Simulation summary

| compound | space group | functional | unit cell volume [Å³] | number of formula units Z | volume per atom [Å³] |
|---|---|---|---|---|---|
| Zr3O | P6322 | r2SCAN | 143.8 | 2 | 17.97 |